Q: What does DFT (r2SCAN) give for hexagonal YAuGa intermetallic (P6̄m2)?
A: The volume is 21 Å^3/atom.

Task: estimate the PBEsol+DMFT at 600 K result for tetragonal CrRu₄Ga₂Al intermetallic (I4mm) (double counting: following, kelvin: 600).
Answer: share of the density of states projected onto magnetic ions at the poorer gap edge in dynamical mean-field theory (0 if there is no gap or a wide band sets it) 0.00 %

Task: estimate the TASK result for trigonal CsIn₅Bi₂ intermetallic (P3m1) (fixed CsNa₅Bi₂ cell).
Answer: computed E_gap 0.0 eV

Q: What does r2SCAN with HSE06 band edges give for the Zr₃Ir/a-Al₂O₃ interface (remark: a learned potential made the glass; doubtful)?
A: The hole barrier height is 4.768 eV.

Q: What does r2SCAN+rVV10 give for monoclinic potassium plutonium tin bromide (KPu₂SnBr₈) (P2/m)?
A: The density of states at the Fermi energy including spin-orbit interaction is 0.75 per eV per atom.

Task: estimate the PET-OMat-S (machine-learned potential) result for tetragonal Hf₅TiFe₄Ni₂ intermetallic (I4/mmm).
Answer: isotropic aggregate VS 2.201 km/s and ΘD (elastic) 296.9 K

Q: What does r2SCAN+rVV10 give for Bi-IV (remark: has imaginary modes)?
A: The most imaginary phonon frequency is -28 1/cm and the highest lattice vibrational frequency is 90 1/cm.

Task: estimate the r2SCAN+rVV10 result for the monoclinic CdAg₂SiTeS₃ (111) surface (Cm) (remark: a learned potential puts a cut that couldn't be used 0.06 J/m² lower).
Answer: surface EA (semi-local DFT) 4.49 eV and surface semilocal IP 5.43 eV